Calculated properties

Within r2SCAN+rVV10, monoclinic BiYO₂Br₂ (P2₁/m) is found to have an energy gain upon hole self-trapping of 0.23 eV and a depth of the hole polaron level of 1.46 eV.